{"compound": "Rb3K5H8", "space_group": "R-3m", "method": "DFT (r2SCAN)", "isochoric molar heat capacity at 50 K [J/(mol K)]": 125, "isochoric molar heat capacity at 100 K [J/(mol K)]": 181, "isochoric molar heat capacity at 200 K [J/(mol K)]": 250, "isochoric molar heat capacity at 298 K [J/(mol K)]": 304, "isochoric molar heat capacity at 600 K [J/(mol K)]": 368, "isochoric molar heat capacity at 1000 K [J/(mol K)]": 387}
{"compound": "Ca2LaTaN4", "space_group": "Pmn21", "method": "DFT (r2SCAN)", "isochoric molar heat capacity at 50 K [J/(mol K)]": 30.4, "isochoric molar heat capacity at 100 K [J/(mol K)]": 72.8, "isochoric molar heat capacity at 200 K [J/(mol K)]": 128.8, "isochoric molar heat capacity at 298 K [J/(mol K)]": 157.6, "isochoric molar heat capacity at 600 K [J/(mol K)]": 186.4, "isochoric molar heat capacity at 1000 K [J/(mol K)]": 194.4}
{"compound": "cementite-type Co₃C", "method": "DFT (r2SCAN)", "isochoric molar heat capacity at 50 K [J/(mol K)]": 11.6, "isochoric molar heat capacity at 100 K [J/(mol K)]": 40.8, "isochoric molar heat capacity at 200 K [J/(mol K)]": 72.0, "isochoric molar heat capacity at 298 K [J/(mol K)]": 84.8, "isochoric molar heat capacity at 600 K [J/(mol K)]": 95.6, "isochoric molar heat capacity at 1000 K [J/(mol K)]": 98.0}
{"compound": "Mn2Al4Si5O18", "space_group": "Cccm", "method": "r²SCAN+U", "isochoric molar heat capacity at 50 K [J/(mol K)]": 58, "isochoric molar heat capacity at 100 K [J/(mol K)]": 174, "isochoric molar heat capacity at 200 K [J/(mol K)]": 348, "isochoric molar heat capacity at 298 K [J/(mol K)]": 461, "isochoric molar heat capacity at 600 K [J/(mol K)]": 624, "isochoric molar heat capacity at 1000 K [J/(mol K)]": 682}
{"compound": "alpha-GeSe", "method": "r²SCAN+rVV10", "isochoric molar heat capacity at 50 K [J/(mol K)]": 20.0, "isochoric molar heat capacity at 100 K [J/(mol K)]": 36.0, "isochoric molar heat capacity at 200 K [J/(mol K)]": 45.6, "isochoric molar heat capacity at 298 K [J/(mol K)]": 47.8, "isochoric molar heat capacity at 600 K [J/(mol K)]": 49.4, "isochoric molar heat capacity at 1000 K [J/(mol K)]": 49.6, "experiment": "heat capacity 49.9 J/(mol K) (298 K)"}
{"compound": "γ-P₃N₅", "method": "DFT (r2SCAN)", "isochoric molar heat capacity at 50 K [J/(mol K)]": 3.2, "isochoric molar heat capacity at 100 K [J/(mol K)]": 18.4, "isochoric molar heat capacity at 200 K [J/(mol K)]": 63.2, "isochoric molar heat capacity at 298 K [J/(mol K)]": 100.8, "isochoric molar heat capacity at 600 K [J/(mol K)]": 160.0, "isochoric molar heat capacity at 1000 K [J/(mol K)]": 183.2, "experiment": "P3N5 (phase not stated): heat capacity 36 cal/(mol K) (298 K)"}
{"compound": "orthorhombic SrCuScSe₃", "space_group": "Cmcm", "method": "DFT (r2SCAN)", "isochoric molar heat capacity at 50 K [J/(mol K)]": 55.2, "isochoric molar heat capacity at 100 K [J/(mol K)]": 107.4, "isochoric molar heat capacity at 200 K [J/(mol K)]": 136.8, "isochoric molar heat capacity at 298 K [J/(mol K)]": 143.4, "isochoric molar heat capacity at 600 K [J/(mol K)]": 148.2, "isochoric molar heat capacity at 1000 K [J/(mol K)]": 148.8}
{"compound": "monoclinic KH₂PO₂", "space_group": "C2/c", "method": "DFT (r2SCAN)", "isochoric molar heat capacity at 50 K [J/(mol K)]": 31.8, "isochoric molar heat capacity at 100 K [J/(mol K)]": 58.2, "isochoric molar heat capacity at 200 K [J/(mol K)]": 75.0, "isochoric molar heat capacity at 298 K [J/(mol K)]": 87.0, "isochoric molar heat capacity at 600 K [J/(mol K)]": 114.0, "isochoric molar heat capacity at 1000 K [J/(mol K)]": 130.8}